DFT results

CsMnSeS (Immm) by r²SCAN -> magnetic moment 0.00 μB per formula unit
GaHfN (Pma2) by r²SCAN -> net magnetic moment per f.u. 0.00 Bohr magnetons
MoI<sub>3</sub> (molybdenum triiodide) (P6<sub>3</sub>/mcm) by r2SCAN+U -> net moment per formula unit 0.00 μB
Na<sub>2</sub>Mn<sub>2</sub>AsSb (P4mm) by GGA-PBEsol (remark: not the ground state) -> magnetic moment 4.40 μB/formula unit